## wolframite-type InVO₄ [P2/c, No. 13], native indium interstitial
r2SCAN with HSE06 band edges results
remark: further charges may be stable
N_unpaired (q = +3): 0.00
N_unpaired (q = +2): 1

## trigonal GaInAsSb [P3m1, No. 156]
PET-OMat-S (machine-learned potential) results
lowest zone-center optical phonon frequency (negative if imaginary): 25.19 cm^-1